Simulation summary

At the PET-OMat-S (machine-learned potential) level, Heusler MnIr2Al in Fm-3m shows a unit cell volume (Z = 4) of 221.9 Å³.
At the HISS level, Rb3LuBr6 in R-3 shows a unit cell volume (hexagonal axes, 30 atoms) of 1223 Å³.
At the PET-MAD-S 1.6 (machine-learned potential) level, HfTiGe2 in Amm2 shows a unit cell volume of 137.0 Å³ and a number of atoms in the cell of 8.
According to r2SCAN+U, K3Cu2FeCl9 (potassium copper iron chloride) in No. 12 has a unit cell volume of 706.8 Å³ and a number of formula units Z of 2.
According to r2SCAN, CaTm5MgS8 in Immm has a unit cell volume of 637.5 Å³ and a number of formula units Z of 2.
According to r2SCAN, IrCu2Al4 intermetallic in No. 65 has a unit cell volume of 200.6 Å³, a number of formula units Z of 2 and a volume per atom of 14.33 Å³.
According to r2SCAN, Ba3Pb2Pa2O12 in P4/mmm has a unit cell volume (Z = 1) of 321.3 Å³ and a volume per atom of 16.91 Å³.
According to r2SCAN+rVV10, Y2Os in I4/mmm has a unit cell volume (6 atoms) of 150.9 Å³.
According to rigid-ion Morse (force field), Ba3SrZr4O12 in Pm (remark: doubtful) has a unit cell volume (20 atoms) of 293.6 Å³ and a volume per atom of 14.68 Å³.
According to r2SCAN, ZrAuAl5 intermetallic in No. 123 has a unit cell volume (Z = 1) of 124.1 Å³ and a volume per atom of 17.72 Å³.
At the CHGNet 0.3.0 (machine-learned potential) level, Ba2HfSTe2Se in Immm shows a unit cell volume (Z = 2) of 468.1 Å³ and a volume per atom of 33.43 Å³.
At the PBEsol level, NaBiO3 in R-3c shows a unit cell volume (hexagonal axes, Z = 6) of 399.6 Å³ and a volume per atom of 13.32 Å³.
According to r2SCAN, Ag2HfTeO6 in No. 163 has a unit cell volume of 276.6 Å³ and a number of atoms in the cell of 20.
At the PET-OMAD-S (machine-learned potential) level, Ca2PI in No. 166 shows a unit cell volume (hexagonal axes, Z = 3) of 342.4 Å³.
At the PET-OMat-S (machine-learned potential) level, Hf3Zr3Al6C10 in P3m1 shows a unit cell volume of 266.9 Å³, a number of atoms in the cell of 22 and a volume per atom of 12.13 Å³.
According to HSE12s, Pd2CuAl3 intermetallic in No. 123 has a unit cell volume of 83.31 Å³ and a number of atoms in the cell of 6.